Calculated properties

Zn2Au4Ni [#139] was studied in r2SCAN, where its volume of the conventional unit cell equals 230.0 Å³ and its number of atoms in the cell equals 14.

InAl2P3 [#182] was studied in PBEsol, where its unit-cell volume (12 atoms) equals 211.3 Å³.

Within vdW-DF2, MgS (magnesium monosulfide) [#216] is found to have a volume of the unit cell of 193.8 Å³ and a number of formula units Z of 4.

Zr3S3Se2Te [P3m1] was studied in LDA, where its unit cell volume equals 207.6 Å³ and its number of atoms in the cell equals 9.